Simulation summary

At the HSE06 hybrid DFT level, LiNaSSe3V2 (C2/m) (under biaxial strain of +3% in the (001) plane, other dimensions fixed) shows a theoretical minimum vertical band gap of 0.651 eV, a strain energy of 15.44 meV per atom and a ⟨σ_∥⟩ (tension positive) of 4.511 GPa.

At the r2SCAN meta-GGA level, Ba2CN2H2 (P-3m1) shows a theoretical minimum vertical band gap of 3.501 eV.

At the GGA-PBEsol level, AgAsO4Zn (I-4) ((001)-plane biaxial strain: +1.5%) shows a theoretical minimum vertical band gap of 1.390 eV.

At the DFT-LDA level, V2MoO8 (Cmm2) (+2% biaxial strain in the (001) plane) shows a theoretical minimum vertical band gap of 0.828 eV.

At the HSE06 hybrid DFT level, As2GeTe4 (R-3m) shows a theoretical minimum vertical band gap of 0.482 eV.

At the HSE06 hybrid DFT level, BiCs2LaSe4 (P2/m) shows a theoretical minimum vertical band gap of 2.456 eV.

At the sX-LDA level, Sr2Nb2O7 (C2/m) shows a theoretical minimum vertical band gap of 5.592 eV. Experiment gives Sr2Nb2O7 (layered perovskite, Cmc21) a band gap of 4.0 eV.

At the HSE06 hybrid DFT level, Li8O8SiSn (Amm2) shows a theoretical minimum vertical band gap of 5.299 eV.

According to r²SCAN+D3(BJ)-ATM, In2Ga3P4Sb (R3m) (-0.8% biaxial strain in the (0001) plane) (remark: doubtful: the gap is so narrow that the bands may be crossed or inverted) has a theoretical minimum vertical band gap of 0.029 eV.

At the HSE06 hybrid DFT level, Rb2SBr4 (I4/mmm) shows a theoretical minimum vertical band gap of 3.148 eV.

At the HISS level, BaCaBeSb2 (Cmc21) shows a theoretical minimum vertical band gap of 0.997 eV.

According to mBEEF, O6Pd2Ti (P-31m) (in the ZrPd2O6 lattice) has a theoretical minimum vertical band gap of 1.136 eV.

At the ωB97X level, C6HfSi2Zr3 (P3m1) shows a theoretical minimum vertical band gap of 5.519 eV.

At the HSE06 hybrid DFT level, the (100) surface of CaWO4 (I41/amd) (11.0 Å film) shows a theoretical minimum vertical band gap of 6.064 eV.

According to M08-SO, Zn5S2Se2Te (Imm2) has a theoretical minimum vertical band gap of 3.708 eV.

At the rVV10 level, C6H7NO3 (P21/m) (at p = 3 GPa) shows a theoretical minimum vertical band gap of 2.958 eV.

According to SG4, LaS6Y3(010) (P21/m) (thickness t = 4.0 Å) has a theoretical minimum vertical band gap of 2.708 eV.

At the r2SCAN meta-GGA level, Cd3HgTe4 (R3m) shows a theoretical minimum vertical band gap of 0.517 eV. When Cd0.75Hg0.25Te (alloy, F-43m) is measured, the optical gap is 1.03 eV (film, electrodeposited, annealed at 300 C, optical absorption).

According to HSE06+D3(BJ), C20H8N2S4 (P21) (at p = 1.5 GPa) has a theoretical minimum vertical band gap of 2.442 eV.

According to DD-RSH-CAM, Mg2O6SrTe (R-3) (at p = 5 GPa) has a theoretical minimum vertical band gap of 7.649 eV.

At the M06-HF level, AgAlSiS4 (I-4) (-0.5% biaxial strain in the (001) plane) shows a theoretical minimum vertical band gap of 9.193 eV.

At the HISS+SOC level, AgMgRbTe2(100) (I-4m2) (thickness t = 13.4 Å) (remark: doubtful: the cells may differ in a second way, such as a distortion that only some of them made, so their differences needn't come from the stated change) shows a theoretical minimum vertical band gap of 2.442 eV.

At the r2SCAN meta-GGA level, Bi2O7Te2 (C2/m) shows a theoretical minimum vertical band gap of 3.401 eV.

According to HISS, rhenium nitride tetrachloride (I4) (at p = 2 GPa) has a theoretical minimum vertical band gap of 2.393 eV.